Computed values

PBE0 predicts that monoclinic CrF2 [P21/c] has a unit cell volume of 80.10 Å³ and a number of formula units Z of 2.